Simulation summary

crystal	symmetry	functional	result
simple hexagonal Sn	-	GFN1-xTB (tight binding)	conventional cell volume (1 atom) 22.44 Å³
YPd2Ge	Pnma	r²SCAN	conventional cell volume 291.5 Å³; number of formula units Z 4
TiZrVSi6	P2	r²SCAN	conventional cell volume (9 atoms) 129.7 Å³; volume per atom 14.41 Å³
Hf3Ge2Nb2N4	P-6m2	r²SCAN	conventional cell volume (Z = 1) 146.1 Å³; volume per atom 13.28 Å³
L11 PdPt	R-3m	LDA	conventional cell volume (hexagonal axes, 6 atoms) 86.92 Å³; volume per atom 14.49 Å³
Pt5PbP	P4/mmm	r²SCAN+rVV10	conventional cell volume 113.7 Å³; number of atoms in the cell 7
Ti5NbFe4	R-3m	revTPSS	conventional cell volume (hexagonal axes, 30 atoms) 401.4 Å³
Ni3Be2Zn	P4/mmm	r²SCAN	conventional cell volume (12 atoms) 115.6 Å³
La5YAu4Ag2	I4mm	r²SCAN+SOC	conventional cell volume 633.4 Å³; number of formula units Z 2
Pa2TiN3	Immm	r²SCAN	conventional cell volume (Z = 2) 164.5 Å³; volume per atom 13.71 Å³
Li4CaBi2	R-3m	optB88-vdW	conventional cell volume (hexagonal axes, Z = 3) 490.2 Å³
SrSc3As3	Cmcm	r²SCAN	conventional cell volume (28 atoms) 659.4 Å³
Th3Cu4Sn2	P-3m1	r²SCAN	conventional cell volume (9 atoms) 200.1 Å³
PbHg4Se5	Imm2	r²SCAN	conventional cell volume (Z = 2) 626.9 Å³; volume per atom 31.34 Å³
ilmenite MgSnO3	-	GGA-PBEsol	conventional cell volume (hexagonal axes) 341.0 Å³; number of atoms in the cell 30
Y3C12Se2	P-3m1	rev-vdW-DF2	conventional cell volume 217.6 Å³; number of atoms in the cell 17
Ti5Ni3	P4/mmm	vdW-DF3-opt2	conventional cell volume (8 atoms) 112.6 Å³
Pt2CuAl4	I4/mmm	PET-OMat-S (machine-learned potential)	conventional cell volume 212.1 Å³; number of atoms in the cell 14
LaMg5Ag4	P4/mmm	r²SCAN	conventional cell volume 204.1 Å³; number of atoms in the cell 10
CoSb(PO4)2	P-1	r²SCAN+U	conventional cell volume 598.1 Å³; number of formula units Z 4; volume per atom 12.46 Å³
MgBe(SO4)2	P-4	r²SCAN	conventional cell volume (Z = 1) 165.2 Å³
rutile-type WO2	-	PET-OMAD-S (machine-learned potential)	conventional cell volume (6 atoms) 65.88 Å³
AgAlSe2	P-4m2	r²SCAN+rVV10	conventional cell volume 96.96 Å³; number of atoms in the cell 4; volume per atom 24.24 Å³
Mn3FeC4	Pmm2	r²SCAN+rVV10	conventional cell volume (8 atoms) 78.99 Å³; volume per atom 9.874 Å³